Calculated properties

compound; space group; case; experiment; theory; remark; result
AlB2-type MgB2; P6/mmm; -; a = 3.086, c = 3.522 Å (hexagonal), density 2.57 g/cm³ (hexagonal, 298 K); GGA-PBEsol; -; "lattice parameter a 3.061 angstrom; lattice constant c 3.505 angstrom; ρ_calc 2.681 g/cm³; average nearest-neighbour interatomic distance 2.008 angstrom"
rhombohedral tetraaluminium tricarbide; R-3m; (0001) biaxial strain, ε = +1%; -; MACE-MPA-0 (machine-learned potential); -; "energy relative to the unstrained structure 2.730 meV per atom; avg. in-plane stress (+ = tension) 3.652 GPa"
Sr2ClF3; Pn-3m; -; -; DFT-LDA; doubtful: the cell and its end members may not have kept one structure; ΔE_mix vs. Fm-3m SrF2 and Fm-3m SrCl2 219.5 meV per atom
potassium sulfhydrate; P21/m; -; KHS (rhombohedral, R-3m): density 1.69 g/cm³ (directly measured, not from X-rays); r2SCAN+rVV10; -; "ρ_calc 1.78 g/cm³; energy above the convex hull of competing phases -173 meV per atom; cohesive energy (E_coh) 3.03 eV/atom"
Al2Cu4Ni; R-3m; wavelength: 800, thickness: 10; -; PBEsol, from the optical spectrum; -; ωp,intra 7.56 eV
Pt2YB; P6222; non-spin-polarized; -; GGA-PBE; -; "ρ_calc 12.33 g/cm³; cohesive energy (E_coh) 6.39 eV/atom; DOS at EF 0.22 per eV per atom"
SnTiO4; I-4m2; -; -; r²SCAN; -; magnetic moment per atom 0.00 μ_B/atom
NbTa2CN2; P-6m2; -; -; GGA-PBEsol; -; formation energy -1.01 eV/atom